DFT results

Task: estimate the DFT-PBE result for BCaNi$_{2}$ [P6$_{2}$22, No. 180].
Answer: net magnetic moment 0.00 μB per formula unit

Q: What does DFT (r2SCAN) give for FeCoAl3 [R3m]?
A: The total spin moment is 2.39 μB per formula unit.

Task: estimate the r2SCAN+rVV10 result for cubic antiperovskite Ca$_{3}$NSb.
Answer: net moment 0.00 μB per formula unit

Task: estimate the vdW-DF-cx result for MnPtBr6 [R-3].
Answer: magnetic moment per formula unit 0.00 μB